Computed values

compound	space group	theory	result	expt.
triclinic Ca4NiCo3Si8O24	No. 1	r²SCAN+U shifted to the HSE06 gap	589 nm refractive index along an indicatrix axis inclined at 33° to a 1.72; refractive index at 589 nm in a direction 47° from the b axis 1.74; refractive index at 589 nm at 45° to the c axis 1.75	-
rhombohedral CsRb2SbCl6	No. 146	r²SCAN+rVV10 shifted to the HSE06 gap	ordinary-ray index of refraction at a wavelength of 589 nm 1.79; refractive index n in the crystallographic c direction at λ = 589 nm 1.77	-
monoclinic NaLi2Co(CO3)(PO4)	No. 4	r²SCAN+U shifted to the HSE06 gap	refractive index along the b axis at 589 nm 1.59; 589 nm refractive index along an indicatrix axis inclined at 28° to a 1.64; refractive index at 589 nm at 22° to the c axis 1.67	-
rhombohedral La2ZnIrO6	No. 148	r²SCAN shifted to the HSE06 gap	ordinary-ray index of refraction at a wavelength of 589 nm 1.27; refractive index n in the crystallographic c direction at λ = 589 nm 0.74	-
orthorhombic CsCeMnO3	No. 63	r²SCAN+U shifted to the HSE06 gap	refractive index na at 589 nm 1.96; refractive index along the b axis at 589 nm 1.83; refractive index n in the crystallographic c direction at λ = 589 nm 1.92	-
orthorhombic NaCuNi2F8	No. 65	r²SCAN+U shifted to the HSE06 gap	refractive index na at 589 nm 2.75; refractive index along the b axis at 589 nm 3.00; refractive index n in the crystallographic c direction at λ = 589 nm 2.23	-
monoclinic C17H17NO	No. 4	r²SCAN+rVV10 shifted to the HSE06 gap	refractive index along the b axis at 589 nm 1.82; 589 nm refractive index along an indicatrix axis inclined at 40° to a 1.87; refractive index at 589 nm at 41° to the c axis 2.14	-
monoclinic C15H18O2S	No. 4	r²SCAN+rVV10 shifted to the HSE06 gap	589 nm refractive index along an indicatrix axis inclined at 14° to a 1.65; refractive index along the b axis at 589 nm 1.77; refractive index at 589 nm at 21° to the c axis 1.89	-
EuYbH2I2	P4mm	r²SCAN+rVV10 shifted to the HSE06 gap	ordinary-ray index of refraction at a wavelength of 589 nm 2.32; refractive index n in the crystallographic c direction at λ = 589 nm 2.25	-
orthorhombic NpBr3F	No. 46	r²SCAN+rVV10 shifted to the HSE06 gap	refractive index na at 589 nm 2.25; refractive index along the b axis at 589 nm 2.09; refractive index n in the crystallographic c direction at λ = 589 nm 2.13	-
rhombohedral BaMg(CO3)2	No. 148	r²SCAN shifted to the HSE06 gap	ordinary-ray index of refraction at a wavelength of 589 nm 1.71; refractive index n in the crystallographic c direction at λ = 589 nm 1.54	BaMg(CO3)2 (norsethite, R32): refractive index = 1.693 (powder, at 589 nm, in the basal plane, first of two ordinary indices reported), refractive index = 1.519 (at 589 nm, along c)
FrK2Ag3Sb2	R-3m	r²SCAN+rVV10 shifted to the HSE06 gap	ordinary-ray index of refraction at a wavelength of 589 nm 3.91; refractive index n in the crystallographic c direction at λ = 589 nm 3.94	-
orthorhombic Rb2MgO2	No. 72	r²SCAN shifted to the HSE06 gap	refractive index na at 589 nm 1.73; refractive index along the b axis at 589 nm 1.71; refractive index n in the crystallographic c direction at λ = 589 nm 1.72	-
rhombohedral Na4YPu3S8	No. 166	r²SCAN shifted to the HSE06 gap	ordinary-ray index of refraction at a wavelength of 589 nm 2.58; refractive index n in the crystallographic c direction at λ = 589 nm 2.18	-
triclinic Zr2ON2	No. 1	r²SCAN shifted to the HSE06 gap	refractive index at 589 nm at 43° to the c axis 2.67; refractive index at 589 nm in a direction 36° from the b axis 2.70; 589 nm refractive index along an indicatrix axis inclined at 46° to a 2.72	-
Tl2HgSnS4	I-42m	r²SCAN+rVV10 shifted to the HSE06 gap	ordinary-ray index of refraction at a wavelength of 589 nm 3.11; refractive index n in the crystallographic c direction at λ = 589 nm 3.24	-
gamma-In2S3	No. 164	r²SCAN+rVV10 shifted to the HSE06 gap	ordinary-ray index of refraction at a wavelength of 589 nm 2.93; refractive index n in the crystallographic c direction at λ = 589 nm 2.95	In2S3 (γ, P-3m1): refractive index = 2.84 (300 K, Sb-doped), refractive index = 3.06 (300 K, As-doped)
monoclinic NaBe2AsH2	No. 11	r²SCAN shifted to the HSE06 gap	589 nm refractive index along an indicatrix axis inclined at 19° to a 2.21; refractive index along the b axis at 589 nm 2.36; refractive index at 589 nm at 43° to the c axis 2.41	-
triclinic C30H32N2	No. 2	r²SCAN+rVV10 shifted to the HSE06 gap	refractive index at 589 nm at 46° to the c axis 1.67; refractive index n along b* at 589 nm 1.79; 589 nm refractive index along an indicatrix axis inclined at 35° to a 1.87	-
trigonal RbBi(SeO4)2	No. 147	r²SCAN shifted to the HSE06 gap	ordinary-ray index of refraction at a wavelength of 589 nm 1.79; refractive index n in the crystallographic c direction at λ = 589 nm 1.84	-
orthorhombic C10H10AuCl5N2	No. 72	r²SCAN+rVV10 shifted to the HSE06 gap	refractive index na at 589 nm 1.88; refractive index along the b axis at 589 nm 2.18; refractive index n in the crystallographic c direction at λ = 589 nm 1.82	-
RaGaAlO4	P321	r²SCAN shifted to the HSE06 gap	ordinary-ray index of refraction at a wavelength of 589 nm 1.74; refractive index n in the crystallographic c direction at λ = 589 nm 1.73	-
monoclinic C13H9CoN5O5	No. 15	r²SCAN+rVV10 shifted to the HSE06 gap	refractive index at 589 nm at 28° to the c axis 1.54; refractive index along the b axis at 589 nm 1.90; 589 nm refractive index along an indicatrix axis inclined at 23° to a 1.96	-
Rb3SrCu2Cl9	P-3m1	r²SCAN+rVV10 shifted to the HSE06 gap	ordinary-ray index of refraction at a wavelength of 589 nm 1.46; refractive index n in the crystallographic c direction at λ = 589 nm 2.62	-